TiVMo4 in C2/m
functional: r2SCAN
elastic constant (C46): 1.0 GPa

tetragonal lithium nickel vanadate (LiNiVO₄) in P4₁22, temperature: 300
functional: Boltzmann equation in r²SCAN+U
mean width of the phonons, as a share of their frequency, in r2SCAN+U at 300 K: 2.4 %
share of the lattice thermal conductivity that is tunnelling between modes at 300 K by the Boltzmann equation in r2SCAN+U: 9.34 %

monoclinic Au₂Ca₃Si₄ in C2/m
functional: r2SCAN
nearest neighbours (Si–Si): 2.30 Å
nearest neighbours (Au–Si): 2.41 Å
nearest neighbours (Ca–Si): 3.18 Å
nearest neighbours (Ca–Au): 3.21 Å

rhombohedral Tl₁₁K₈ in R3̄c
functional: r2SCAN
calculated band gap with spin-orbit coupling: 0.00 eV

triclinic Ag₃C₂O₆ in P1̄
functional: r²SCAN+rVV10
electron density of states mass: 2.8 m_e
effective density of conduction states at 300 K: 1.2e+20 per cm³
distance to the next conduction band of its spin: 1.63 eV
hole mass: 1.7 m_e
hole density of states mass: 5.8 m_e
effective density of valence states at 300 K: 3.5e+20 per cm³

rhombohedral sodium metaborate (NaBO₂) in R3̄c
functional: AMSET (on r²SCAN's bands)
mobility of electrons in the photodiode: 12.7 cm²/(V s)
mobility of holes in the photodiode: 2.1 cm²/(V s)

tetragonal ordered Ga₀.₅Al₀.₅Sb (110) surface in I4̄2d, GaAlSb₂-terminated, with GaAlSb₂ beneath
functional: r²SCAN+rVV10
outer atoms move out from slab middle (Sb): 0.27 Å
outer atoms move out from slab middle (Ga): -0.51 Å
outer atoms move out from slab middle (Al): -0.52 Å

F-43m GaAs(110) on F-43m ZnSe(110)
functional: r²SCAN+rVV10
work of separation: 1.35 J/m²
shortest distance across: 2.40 Å
interface dipole: 0.00818 eV

tetragonal ZnCu₃Ca₂P₄ in P4̄m2
functional: r2SCAN
field gradient Vzz (Ca): 0.77 ×10²¹ V/m²
field gradient's asymmetry (Ca): 0.38
quadrupole coupling size (Ca): 0.765 MHz
highest NQR line (Ca): 0.161 MHz
field gradient Vzz (Zn): -0.59 ×10²¹ V/m²
field gradient's asymmetry (Zn): 0.00

cubic PbTiO₃(100) with a tetragonal SnF₄(001) overlayer
functional: r²SCAN+rVV10
work of separation: 0.572 J/m²
shortest distance across: 2.21 Å
interface dipole: 0.899 eV

trigonal BiRuLaO₆ in P312
functional: PBEsol
elastic constant C44: 54.08 GPa
largest spin moment on one atom: 1.248 μB
Poisson's ratio (Hill average): 0.331
longitudinal speed of sound in a polycrystal: 5.195 km/s
transverse speed of sound in a polycrystal: 2.610 km/s
elastic Debye temperature: 357.3 K

orthorhombic AgNb₅ in Cmmm
functional: r2SCAN
volume: 17.8 Å³/atom

IrSbAs in P21/c
functional: HSE06+SOC
undoped conductivity over relaxation time (600 K): 7.5e-05 ×10¹⁸ per Ω m s
undoped conductivity over relaxation time (900 K): 0.0089 ×10¹⁸ per Ω m s

LiC6 in P6/mmm
functional: r2SCAN
resistivity at 300 K of a square wire 8 nm wide in r2SCAN: 11.0 μΩ cm

tetragonal rubidium dihydrogen phosphate
functional: r2SCAN
electron mass (in the ab plane): 0.49 m_e
electron mass (along c): 0.54 m_e

orthorhombic thorium sesquisulfide (Th₂S₃) in Pnma
functional: r2SCAN
bulk modulus: 99 GPa